Simulation summary

Task: estimate the r²SCAN+rVV10 result for Be5Te3Se2 (I-4m2).
Answer: cell volume V 403.8 Å³ and number of formula units Z 2